Compound; Space group; Case; Theory; Remark; Result
cubic BPbSc3; Pm-3m, no. 221; -; r2SCAN; -; "imaginary dielectric function ε2 (interband only) at 0.5 eV 18; imaginary dielectric function ε2 (interband only) at 0.75 eV 14; imaginary dielectric function ε2 (interband only) at 1 eV 15; imaginary dielectric function ε2 (interband only) at 1.25 eV 20; imaginary dielectric function ε2 (interband only) at 1.5 eV 21; imaginary dielectric function ε2 (interband only) at 2 eV 18"
tetragonal AuIn2Y; P4/mmm, no. 123; -; r2SCAN; -; "ε1 at 633 nm -13; imaginary part of the dielectric constant at a wavelength of 633 nm 25"
monoclinic Ga3RhY2; Cm, no. 8; -; LDA; doubtful: it includes the strain energy of another functional's geometry; heat of formation -0.82 eV per atom
Ge3As2Te6; R3m; electrons; HSE06 + spin-orbit coupling; -; "thermoelectric power (TEP) at 600 K with doping of 1e+18 per cubic centimetre 39 μV K⁻¹; thermoelectric power (TEP) at 600 K with doping of 1e+19 per cubic centimetre 37 μV K⁻¹"
monoclinic AlBHO9P2Rb; P21/c, no. 14; -; r2SCAN shifted to the HSE06 gap; -; "RI (long-wavelength limit) 1.55; high-frequency dielectric constant ε∞ 2.42; index of refraction at 589 nm 1.56; birefringence in the long-wavelength limit 0.010; birefringence Δn at 589 nm 0.010; Abbe value 95"
orthorhombic RhSiTa(210) surface; Pnma, no. 62; -; r2SCAN; -; specific surface energy 2.47 J/m2
triclinic C4H8N2O2Se; P-1, no. 2; +1% (010) biaxial strain, out-of-plane dimension fixed; r2SCAN+D3(BJ)-ATM; doubtful: the cell may not be fully relaxed; hole effective mass (harmonic mean over directions) 4.177 m₀
tetragonal AlPd14Sn; P4/mmm, no. 123; -; r2SCAN; -; ⟨ε2^inter⟩ (800–2500 nm) 45
triclinic AgF5Mn; P-1, no. 2; -; r2SCAN+U; -; "spontaneous magnetization 0.36 T; DOS spin polarization at EF 100 %"
orthorhombic CsLiS3U; Cmcm, no. 63; -; r2SCAN+rVV10; -; "Li quadrupolar coupling magnitude 0.059 MHz; maximum lithium nuclear quadrupole resonance (NQR) frequency 0.032 MHz"
orthorhombic CoFeIP; Pmm2, no. 25; sheet, 1 ML; r2SCAN+rVV10; -; "nearest-neighbor distance averaged over all atoms 2.226 angstrom; thickness d from the bottommost to the topmost atom 2.688 angstrom; unit cell dimension a 3.692 angstrom; lattice parameter b 3.755 angstrom"
tetragonal Ir8V; I4/mmm, no. 139; -; r2SCAN; -; computed Eg (with SOC) 0.00 eV